{"compound": "HoB2", "space_group": "P6/mmm", "method": "r2SCAN meta-GGA", "width of the photon-energy range with hyperbolic dispersion [eV]": 0.00, "interband ε2 averaged over 800–2500 nm": 1.3}
{"compound": "TiZn15", "space_group": "P-6m2", "method": "r2SCAN meta-GGA", "width of the photon-energy range with hyperbolic dispersion [eV]": 0.00, "interband ε2 averaged over 800–2500 nm": 84}
{"compound": "Y8GeP3Te4", "space_group": "R-3m", "method": "r²SCAN+rVV10", "width of the photon-energy range with hyperbolic dispersion [eV]": 0.33, "interband ε2 averaged over 800–2500 nm": 1.5}
{"compound": "CaAg2Zn3", "space_group": "P6/mmm", "method": "r2SCAN meta-GGA", "width of the photon-energy range with hyperbolic dispersion [eV]": 0.00, "interband ε2 averaged over 800–2500 nm": 34}
{"compound": "BaCa2MgPd", "space_group": "P4/mmm", "method": "r2SCAN meta-GGA", "width of the photon-energy range with hyperbolic dispersion [eV]": 0.00, "interband ε2 averaged over 800–2500 nm": 24}
{"compound": "Y3ZrN4", "space_group": "Cmmm", "method": "r2SCAN meta-GGA", "width of the photon-energy range with hyperbolic dispersion [eV]": 0.00, "interband ε2 averaged over 800–2500 nm": 0.75}
{"compound": "Ba4MgZn", "space_group": "P4/mmm", "method": "r2SCAN meta-GGA", "width of the photon-energy range with hyperbolic dispersion [eV]": 0.00, "interband ε2 averaged over 800–2500 nm": 25}
{"compound": "Mg3AgGa4", "space_group": "Immm", "method": "r2SCAN meta-GGA", "width of the photon-energy range with hyperbolic dispersion [eV]": 0.00, "interband ε2 averaged over 800–2500 nm": 56}
{"compound": "La3RhPd2In3", "space_group": "P-62m", "method": "r2SCAN meta-GGA", "width of the photon-energy range with hyperbolic dispersion [eV]": 0.00, "interband ε2 averaged over 800–2500 nm": 33}
{"compound": "BaCa2MgAu4", "space_group": "R-3m", "method": "r2SCAN meta-GGA", "width of the photon-energy range with hyperbolic dispersion [eV]": 0.00, "interband ε2 averaged over 800–2500 nm": 36}
{"compound": "SrPt2GaGe", "space_group": "P4/nmm", "method": "r2SCAN meta-GGA", "width of the photon-energy range with hyperbolic dispersion [eV]": 0.00, "interband ε2 averaged over 800–2500 nm": 38}
{"compound": "Ag2SbAsTe4", "space_group": "P2/m", "method": "r²SCAN+rVV10", "width of the photon-energy range with hyperbolic dispersion [eV]": 0.00, "interband ε2 averaged over 800–2500 nm": 29}